Calculated properties

| Compound | Space group | Method | Volume of the unit cell (Z = 2) [Å³] | Volume per atom [Å³] |
|---|---|---|---|---|
| Zn3BeSe4 | I-42m | PBEsol | 334.3 | 20.89 |